DFT results

Ba2Pt3RhO12 [R-3m] | r²SCAN | volume of the unit cell (hexagonal axes, 54 atoms): 742.5 Å³ | volume per atom: 13.75 Å³
NdGa3 [Pm-3m] | PBEsol | volume of the unit cell (Z = 1): 77.29 Å³
rutile GeO2 [P42/mnm] | r2SCAN+rVV10 | volume of the unit cell (6 atoms): 55.44 Å³ | volume per atom: 9.240 Å³
triclinic Mg3Cr4P6O24 [No. 2] | r2SCAN+U | volume of the unit cell: 398.9 Å³ | number of atoms in the cell: 37
cubic PdBaF2 [No. 225] | PBE | volume of the unit cell: 274.6 Å³ | number of atoms in the cell: 16
Ta11W [Cmmm] | PET-OMat-S (machine-learned potential) | volume of the unit cell (24 atoms): 433.5 Å³
Ba3Cu2O5 [Immm] | PBEsol | volume of the unit cell: 319.3 Å³ | number of atoms in the cell: 20
trigonal PtTiS3Te [No. 156] | rVV10 | volume of the unit cell: 129.6 Å³ | number of atoms in the cell: 6
tetragonal MoZrSi [No. 139] | r²SCAN | volume of the unit cell (Z = 4): 206.1 Å³
tetragonal MnCa2Ge2 [No. 141] | r²SCAN | volume of the unit cell (40 atoms): 908.8 Å³ | volume per atom: 22.72 Å³
LaCu2ZnHg [F222] | HSE06 | volume of the unit cell: 400.8 Å³ | number of atoms in the cell: 20
Pb2CuO3 [Immm] | MACE-MPA-0 (machine-learned potential) | volume of the unit cell (Z = 2): 187.6 Å³
tetragonal Pt8WMo [No. 83] | r²SCAN | volume of the unit cell: 152.0 Å³ | number of formula units Z: 1
rhombohedral zirconium ditelluride [No. 166] | r2SCAN+D3(BJ) | volume of the unit cell (hexagonal axes, Z = 3): 287.6 Å³ | volume per atom: 31.96 Å³
tetragonal Al6P5As [No. 115] | PET-MAD-S 1.6 (machine-learned potential) | volume of the unit cell: 250.9 Å³ | number of formula units Z: 1
orthorhombic gallium arsenate [No. 65] | PET-OMAD-S (machine-learned potential) | volume of the unit cell: 117.8 Å³ | number of formula units Z: 2 | volume per atom: 9.820 Å³